Calculated properties

With SevenNet-0 (machine-learned potential), we obtain for NbTiV4 in F-43m a longitudinal speed of sound in a polycrystal of 5.924 km/s, a transverse speed of sound in a polycrystal of 2.384 km/s and an elastic Debye temperature of 325.9 K.